First-principles data

| Compound | Space group | Functional | Result |
|---|---|---|---|
| Cu2Mg3Sn | P4/mmm | GGA-PBEsol | volume of the conventional unit cell (6 atoms) 106.8 Å³ |
| PdPt2Co3O6 | C2/m | PET-OMat-S (machine-learned potential) | volume of the conventional unit cell 251.7 Å³; number of formula units Z 2 |
| FeV2 | Fddd | PET-OMat-S (machine-learned potential) | volume of the conventional unit cell (Z = 8) 298.6 Å³ |
| 2H-CrS2 | - | LDA | volume of the conventional unit cell 92.07 Å³; number of atoms in the cell 6 |
| BaCa3O | Pm-3m | GGA-PBEsol | volume of the conventional unit cell 146.4 Å³; number of atoms in the cell 5; volume per atom 29.28 Å³ |
| MgAg3B | P63/mmc | GGA-PBEsol | volume of the conventional unit cell 152.6 Å³; number of atoms in the cell 10 |
| KO6Zr3 | Cm | SevenNet-l3i5 (machine-learned potential) | volume of the conventional unit cell 278.9 Å³; number of formula units Z 2 |
| AlB2O6Tl | R-3 | r²SCAN | volume of the conventional unit cell (hexagonal axes) 287.1 Å³; number of formula units Z 3 |